Within r2SCAN meta-GGA, zinc titanium nitride (ZnTiN2) (Pmc2_1) is found to have an electronic contribution to the dielectric constant from r2SCAN of 7.38.
Within r²SCAN+rVV10, BiCuSnTe3 (P2_1/m) is found to have a Bi 6s partial density of states at the Fermi level per eV per Bi atom of 0.005, a Bi 6p partial density of states at the Fermi level per eV per Bi atom of 0.39, a Cu 3d partial density of states at the Fermi level per eV per Cu atom of 0.23, a Sn 5s partial density of states at the Fermi level per eV per Sn atom of 0.015, a Sn 5p partial density of states at the Fermi level per eV per Sn atom of 0.38 and a Te 5s partial density of states at the Fermi level per eV per Te atom of 0.023.
Within r²SCAN+rVV10, SbSeS5 (P1) is found to have an elastic stiffness C44 of 7.6 GPa, an elastic stiffness C55 of 5.3 GPa, an elastic stiffness C66 of 3.8 GPa, an elastic stiffness C14 of 3.6 GPa, an elastic stiffness C15 of -0.6 GPa and an elastic stiffness C16 of 0.3 GPa.
Within r²SCAN+rVV10, KHF (C2/m) is found to have an average net Bader charge per K atom of 0.87 e, an average net Bader charge per H atom of -0.01 e and an average net Bader charge per F atom of -0.87 e.
Within r²SCAN+U, HfTi3O5 (Cm) is found to have an average volume per atom of 11 Å^3/atom.
BaHg2TcF8 (P-1) was studied in r2SCAN meta-GGA, where its size of the Tc NMR quadrupolar coupling CQ equals 21.3 MHz and its maximum technetium nuclear quadrupole resonance (NQR) frequency equals 3.46 MHz.
SrBaNI (P-6m2) was studied in r2SCAN meta-GGA, where its min. optical phonon freq. at Γ (imag. as negative) equals 34.13 cm⁻¹, its isotropic average of the lattice thermal conductivity tensor at 300 K equals 1.820 W m⁻¹ K⁻¹, its phonon thermal conductivity perpendicular to the c-axis at 300 K equals 2.053 W m⁻¹ K⁻¹, its c-axis lattice thermal conductivity at 300 K equals 1.355 W m⁻¹ K⁻¹ and its directionally averaged lattice thermal conductivity at 300 K without isotope scattering equals 1.822 W m⁻¹ K⁻¹.
Mg5Zn3 (I4/mcm) was studied in r2SCAN meta-GGA, where its absorption cross section per unit volume of a small sphere in water from 400 to 700 nm equals 5.8 μm²/μm³ and its absorption cross section per unit volume of a small sphere in water from 700 to 1350 nm equals 1.3 μm²/μm³.
Within r²SCAN+U shifted to the HSE06 gap, SrFe3(CO3)4 (R3) is found to have a refractive index in the long-wavelength limit of 1.75, an electronic part of the relative permittivity (εel) of 3.06, an index of refraction at 589 nm of 1.77, a birefringence in the long-wavelength limit of 0.198, a birefringence at 589 nm of 0.213 and a V-number of 42.
Holes in C2H8Li2N10O3 (P-1) was studied in r²SCAN+SOC (remark: The holes are so heavy that they may hop rather than move in bands, which the calculation assumes), where its maximum PF/τ at 300 K equals 2.7 ×10¹⁰ W/(m K² s), its maximum PF/τ at 600 K equals 1.8 ×10¹⁰ W/(m K² s) and its maximum PF/τ at 900 K equals 1.8 ×10¹⁰ W/(m K² s).
Within HSE06 hybrid DFT, a selenium-on-sulfur substitution (Se_S) in KCrS2O8 (P-3) (1 in 6) is found to have a theoretical width of the largest electronic gap close to EF of 4.913 eV, a theoretical gap between the highest occupied and lowest unoccupied levels of 4.913 eV, a total spin moment ms of the cell of 9 Bohr magnetons and a maximum site-projected spin moment of 2.597 Bohr magnetons.
ScNiC2 (P4/nmm) was studied in r2SCAN meta-GGA, where its number of electrons in occupied 3d states per Sc atom equals 1.8, its scandium 3d band centre (filled states only, Fermi level at zero) equals -3.44 eV, its number of electrons in occupied 3d states per Ni atom equals 8.8, its nickel 3d band centre (filled states only, Fermi level at zero) equals -2.52 eV, its number of electrons in occupied 2p states per C atom equals 3.3 and its carbon 2p band centre (filled states only, Fermi level at zero) equals -5.39 eV.